Computed values

| crystal | space group | functional | result |
|---|---|---|---|
| KTaS₅ | P2₁/c | r²SCAN | smallest sulfur–sulfur separation d_min 2.06 Å; minimum tantalum–sulfur bond distance d_min 2.45 Å; minimum potassium–sulfur bond distance d_min 3.24 Å |
| SrCePd₂Sn₄ | Amm2 | r²SCAN | minimum palladium–tin bond distance d_min 2.58 Å; minimum cerium–palladium bond distance d_min 3.46 Å; minimum strontium–tin bond distance d_min 3.49 Å |
| Y₂Al₃ | Immm | r²SCAN | smallest aluminum–aluminum separation d_min 2.63 Å; minimum yttrium–aluminum bond distance d_min 3.14 Å |
| Sr₂LaPt₉ | R3̄m | r²SCAN | smallest platinum–platinum separation d_min 2.70 Å; minimum lanthanum–platinum bond distance d_min 3.15 Å; minimum strontium–platinum bond distance d_min 3.16 Å |
| RbTlTcCl₆ | P3̄1c | r2SCAN+rVV10 | minimum technetium–chlorine bond distance d_min 2.36 Å; minimum thallium–chlorine bond distance d_min 3.17 Å; minimum rubidium–chlorine bond distance d_min 3.28 Å |
| Ba₃SrBe₂O₆ | P3̄m1 | r²SCAN | minimum beryllium–oxygen bond distance d_min 1.53 Å; minimum strontium–oxygen bond distance d_min 2.43 Å; minimum barium–oxygen bond distance d_min 2.67 Å |
| Sr₂Zn₄Ge₃Si | P4̄m2 | r²SCAN | minimum zinc–germanium bond distance d_min 2.50 Å; minimum zinc–silicon bond distance d_min 2.57 Å; minimum strontium–germanium bond distance d_min 3.30 Å |
| Cs₂LiCaBr₅ | Cmc2₁ | r2SCAN+rVV10 | minimum lithium–bromine bond distance d_min 2.43 Å; minimum calcium–bromine bond distance d_min 2.81 Å; minimum cesium–bromine bond distance d_min 3.48 Å |
| Sr₂Y₄Sb₃N₂ | I4/mmm | r2SCAN+rVV10 | minimum yttrium–nitrogen bond distance d_min 2.38 Å; minimum strontium–nitrogen bond distance d_min 2.61 Å; minimum yttrium–antimony bond distance d_min 3.16 Å |
| TlMn₃I₈ | R3̄m | r2SCAN+U+rVV10 | minimum manganese–iodine bond distance d_min 2.92 Å; minimum thallium–iodine bond distance d_min 3.14 Å |
| CsK₂PaF₈ | I4̄m2 | r²SCAN | minimum protactinium–fluorine bond distance d_min 2.22 Å; minimum potassium–fluorine bond distance d_min 2.75 Å; minimum cesium–fluorine bond distance d_min 2.89 Å |
| RhPd₂Bi₄ | C2/m | r²SCAN | minimum rhodium–bismuth bond distance d_min 2.75 Å; minimum palladium–bismuth bond distance d_min 2.76 Å |